Crystal, Space group, Theory, Unscreened intraband plasma energy [eV], Smallest eigenvalue of the unscreened plasma frequency tensor [eV], Lowest-energy plasmon [eV], −ε′/ε″ (633 nm), Solar absorptivity of the opaque material [%], VLT (10 nm film) [%]
Zn6AuNi5, "Cmmm, No. 65", DFT (r2SCAN), 6.53, 5.56, 10.99, 0.50, 37, 34